Calculated properties

Compound, Space group, Case, Method, Result
Ba2Pd3AuIn4, P-4m2, -, DFT-r2SCAN, theoretical band gap with spin-orbit coupling 0.00 eV
La3Pt8Zn, R3m, -, DFT-r2SCAN, theoretical band gap with spin-orbit coupling 0.00 eV
TaRh5, Cmmm, -, DFT-r2SCAN, theoretical band gap with spin-orbit coupling 0.00 eV
CuPdTe3, P21/m, -, r2SCAN+rVV10, theoretical band gap with spin-orbit coupling 0.00 eV
SrInYO4, Pnma, random solid solution, DFT-HSE06, theoretical band gap with spin-orbit coupling 4.47 eV
ZrTa3N6, P21/m, -, DFT-HSE06, theoretical band gap with spin-orbit coupling 0.00 eV
Sr6Sb2ON, Fm-3m, -, r2SCAN+rVV10, theoretical band gap with spin-orbit coupling 0.00 eV
(Ga0.9375Y0.0625)2Se3, Cc, random solid solution, DFT-HSE06, theoretical band gap with spin-orbit coupling 2.12 eV; theoretical gap bowing 0.60 eV